Calculated properties

La2Hf2O7 (P21) / r2SCAN meta-GGA / me* along a 1.9 m_0 / conduction-band effective mass along b 11 m_0
Li2GeO3 (lithium metagermanate) (Cmc21, No. 36) / r2SCAN meta-GGA / effective electron mass in the c direction 0.48 m_0 / conduction-band effective mass along b 0.57 m_0 / me* along a 0.59 m_0